DFT results

Q: What does LDA give for ZnNi2O4 in No. 227?
A: The cell volume V is 525.0 Å³ and the number of atoms in the cell is 56.

Task: estimate the r2SCAN result for FeSi-type PtAl.
Answer: cell volume V (Z = 4) 116.0 Å³

Task: estimate the CHGNet 0.3.0 (machine-learned potential) result for purple plague (AuAl2).
Answer: cell volume V 222.3 Å³ and number of formula units Z 4

Task: estimate the MACE-MPA-0 (machine-learned potential) result for Na2AlCoO4 in No. 10.
Answer: cell volume V 79.52 Å³ and number of atoms in the cell 8

Task: estimate the PBEsol result for BaZnLa2O5 in Immm.
Answer: cell volume V 275.9 Å³ and number of formula units Z 2

Task: estimate the PBEsol result for NiPt in Pm-3m.
Answer: cell volume V 25.48 Å³ and number of formula units Z 1

Task: estimate the LDA result for La2CoSi in R3m.
Answer: cell volume V (hexagonal axes, Z = 3) 309.5 Å³

Q: What does r2SCAN give for InPd4BiSb2 in No. 9?
A: The cell volume V is 667.9 Å³ and the number of atoms in the cell is 32.

Q: What does r2SCAN+rVV10 give for Ga5Se7 in No. 148?
A: The cell volume V (hexagonal axes) is 1777 Å³ and the number of formula units Z is 6.

Q: What does r2SCAN give for NpNi2Ge2 in No. 139?
A: The cell volume V is 161.4 Å³ and the number of formula units Z is 2.

Q: What does r2SCAN+rVV10 give for PdGeP in No. 61?
A: The cell volume V (Z = 8) is 395.5 Å³.

Task: estimate the r2SCAN result for Ba3AsCl3 in No. 221.
Answer: cell volume V (Z = 1) 268.9 Å³